DFT results

At the r²SCAN+rVV10 level, Tl2DyBiSe4 (space group P2/m, #10) shows an average partial charge on thallium by Bader partitioning of 0.56 e, an average partial charge on dysprosium by Bader partitioning of 1.88 e, an average partial charge on bismuth by Bader partitioning of 1.17 e and an average partial charge on selenium by Bader partitioning of -1.04 e. At the r²SCAN+U level, Ni(VO)2(PO4)2 (space group P2_1/c, #14) (for T = 300 K) shows a lattice contribution to the thermal conductivity parallel to a of 7.9 W m⁻¹ K⁻¹, a b-direction phonon thermal conductivity kph of 5.8 W m⁻¹ K⁻¹ and a LTC along the c-axis of 4.4 W m⁻¹ K⁻¹. At the r²SCAN+rVV10 level, the TiN(110)/PdS2 monolayer junction (remark: the sheet didn't stay whole) shows an unrelaxed work of separation W_sep of 2.555 J m-2, a monolayer–substrate separation of 2.339 Å, a contact work function of 3.060 eV and a change in vacuum level upon adsorption of the 2D material of 1.887 eV. According to r²SCAN+rVV10, Ra2PCl (space group R-3m, #166) has a dNN(Ra–P) of 3.27 Å and a dNN(Ra–Cl) of 3.47 Å.